With r2SCAN, we obtain for SrAgAlGe2 in I-4m2 a σ_abs/V for a small spherical nanoparticle in water at λ = 400–700 nm of 10 μm²/μm³ and a σ_abs/V for a small spherical nanoparticle in water at λ = 700–1350 nm of 6.6 μm²/μm³.
Calculations on ordered Sc0.5Ga0.5N in P2/m with r2SCAN yield a theoretical density of 5.08 g/cm^3 and an energy of cohesion of 5.23 eV/atom.
Calculations on the (2-1-13) face of Zr2Te3 in R-3 (terminated by Te (out of Zr3Te2), with Zr beneath and, on the other side, terminated by 2 Te, with Zr3Te (out of Zr3Te2) and 2 Te beneath) with r²SCAN+rVV10 yield a γ_avg of 0.76 J m⁻² and a mean tensile surface stress τ (in-plane average) of -0.1 N/m.
With r²SCAN+rVV10, we obtain for amorphous Si56Ca44 oxide (remark: a learned potential made the glass) an amorphous limit of thermal conductivity (Cahill–Pohl) at 300 K of 0.97 W/m-K, a κ_min (Cahill-Pohl, high-T limit) of 1.1 W/m-K, a longitudinal wave velocity of 5.59 km/s and a transverse sound velocity of 3.02 km/s.
With r²SCAN+rVV10, we obtain for SrY2Se4 in Cmcm a formation enthalpy of -2.3 eV/atom.
With r2SCAN, we obtain for La3NiGaS7 in P63 a normalized first moment of the occupied Ga 4s projected density of states about the VBM of -7.63 eV, a n(Ga 4p) per atom summed over filled states of 1.7, a n(S 3p) per atom summed over filled states of 4.7 and a normalized first moment of the occupied S 3p projected density of states about the VBM of -2.12 eV.
Calculations on Sb2AsTe in R-3m with r2SCAN yield a computed energy gap of 0.0 eV.
With r²SCAN+rVV10, we obtain for BiBr3 in C2/m a mean on-site interatomic force constant (IFC) for Bi of 113 N/m and a mean on-site interatomic force constant (IFC) for Br of 52 N/m.
With r2SCAN, we obtain for CaGaH5 in P21 (biaxially strained by +2% in the (001) plane) an a-axis length of 4.705 angstrom, a unit-cell parameter b of 4.070 angstrom, a c lattice constant of 7.921 angstrom, a theoretical density of 2.515 g/cm^3, a mean NN distance of 1.809 angstrom and a distance from hydrogen to the closest atom in its first coordination shell of 1.560 angstrom.
With r²SCAN+rVV10, we obtain for fluorite-type BaCl2 (calculated at 300 K) a cubic-to-harmonic force ratio in percent at classical thermal displacements of 24, a 4ph percentage of the scattering rate of heat-carrying modes of 10 and a Wigner coherence term as a percentage of total κL of 3.
With r²SCAN+rVV10, we obtain for Rb2KGdI6 in C2 a normalized first moment of the occupied Gd 4f projected density of states about the VBM of -4.42 eV, a n(I 5p) per atom summed over filled states of 5.5 and a normalized first moment of the occupied I 5p projected density of states about the VBM of -0.94 eV.
With r²SCAN+U+rVV10, we obtain for RbMnAsCl6 in P312 a mean local plus induced spin moment per Mn atom of 5 Bohr magnetons.
Calculations on Cs2UO2Se2 in C2/m with HSE06 yield a computed minimum direct band gap of 2.36 eV, a computed band gap including spin-orbit coupling of 1.98 eV and a computed lowest direct bandgap including spin-orbit interaction of 2.01 eV.
Calculations on ScPd2Ag in P4/mmm with r2SCAN yield a plasma energy ħω_p of 2.63 eV, a root-mean-square Fermi velocity of 4.77 ×10⁵ m/s, a ρλ of 43.2 ×10⁻¹⁶ Ω m², an ωp,min of 2.39 eV, a highest plasma frequency ωp in any direction of 2.75 eV and a resistivity × MFP along the best axis of 41.1 ×10⁻¹⁶ Ω m².
With HSE06, we obtain for NiCuPb2 in P-3m1 a lowest optical phonon frequency at Γ (imaginary shown as negative) of 86.97 cm-1.
Calculations on C26H12S8 in P-1 with DD-RSH-CAM (remark: doubtful: the cell may not be fully relaxed) yield a computed direct band gap of 2.792 eV.